First-principles data

CoAgAl4 (R-3m)
functional: SevenNet-l3i5 (machine-learned potential)
volume of the unit cell (hexagonal axes): 309.7 Å³
number of atoms in the cell: 18

Pb2(PO4)I (P21/c)
functional: DFT-r2SCAN
cell volume V (Z = 4): 648.6 Å³

BaPbSe2 (P4/mmm)
functional: DFT-PBE
cell volume: 134.4 Å³
number of atoms in the cell: 4

Sr2Sn (Fm-3m)
functional: DFT-PBEsol
unit cell volume: 495.5 Å³
number of formula units Z: 4
volume per atom: 41.29 Å³